First-principles data

With rVV10, we obtain for ordered In0.75Ga0.25Se [R3m, #160] ((0001) plane strained biaxially by -1.5%) a minimum optical phonon frequency ω_min at the Γ point (imaginary modes negative) of 17.90 1/cm.

Calculations on K2YBiS4 [P2/m, #10] (+2.25% uniaxial deformation along [100]) with DFT-HSE06 yield a minimum optical phonon frequency ω_min at the Γ point (imaginary modes negative) of 47.87 1/cm.